trigonal Ga3O14SbSi2Sr3 (space group #150) by DFT-r2SCAN -> root mean square atomic displacement (Sr, ∥ c, 298 K) 0.084 angstrom, u_rms,⊥c(Sr, 298 K) 0.087 angstrom, root mean square atomic displacement (Ga, ∥ c, 298 K) 0.068 angstrom, u_rms,⊥c(Ga, 298 K) 0.075 angstrom, root mean square atomic displacement (Sb, ∥ c, 298 K) 0.058 angstrom, u_rms,⊥c(Sb, 298 K) 0.068 angstrom